Computed values

- SnGeSi [P3m1]: vdW-DF3-opt2 volume 26.0 Å³/atom
- Ti2HgBr4 [No. 12]: DFT-LDA volume 25.7 Å³/atom
- Y2W [No. 139]: HSE03 volume 26.5 Å³/atom
- RbInTe [No. 63]: DFT (PBEsol) volume 38.1 Å³/atom
- Ti2Mo2S5Te3 [No. 156], under uniaxial strain of +1.5% in the [1-100] direction: r2SCAN+D3(BJ)-ATM volume 21.6 Å³/atom
- HfCu5Au6 [No. 71]: DFT (r2SCAN) volume 15.3 Å³/atom
- YHfRh [P4/nmm]: r2SCAN+rVV10 volume 22.7 Å³/atom
- HfZr2IrAg2Al3 [No. 38]: DFT (r2SCAN) volume 18.1 Å³/atom
- GeB39As37Te [No. 143]: hybrid DFT (HSE06) volume 13.7 Å³/atom
- Mn2Fe3 [No. 12]: DFT (r2SCAN) volume 11.2 Å³/atom
- Sr2Pt3AuGa4 [No. 115], +2% isotropic strain within the (001) plane: DFT (r2SCAN) volume 20.4 Å³/atom
- Ga2Sn [No. 227]: DFT (r2SCAN) volume 21.1 Å³/atom
- C28H26N4NiO10 [P-1]: r2SCAN+rVV10 volume 9.6 Å³/atom
- Y3InN [No. 221], +2.25% isotropic strain within the (001) plane: PET-OMat-S (machine-learned potential) volume 23.2 Å³/atom
- MgPdPtSb [No. 216]: r2SCAN+rVV10 volume 17.0 Å³/atom
- Fr3RhO3 [No. 11]: r2SCAN+rVV10 volume 26.5 Å³/atom
- InGaAsSb [No. 99], -0.75% isotropic strain within the (001) plane: SevenNet-0 (machine-learned potential) volume 26.9 Å³/atom
- CsZn4P2As [No. 123]: PET-OMat-S (machine-learned potential) volume 22.9 Å³/atom
- Sc2Mg [No. 63]: PET-OMat-S (machine-learned potential) volume 23.9 Å³/atom
- Mg2Hg2Zn3Te7 [R3m]: DFT (PBEsol) volume 31.3 Å³/atom
- Sc3O4At [No. 123]: PET-MAD-S 1.6 (machine-learned potential) volume 15.5 Å³/atom
- Mg4Ag3Zn [R-3m]: DFT (r2SCAN) volume 17.9 Å³/atom
- La2CoPd3As4 [No. 115]: DFT (r2SCAN) volume 19.3 Å³/atom
- Cu2AlSeS2 [No. 9]: DFT (r2SCAN) volume 19.1 Å³/atom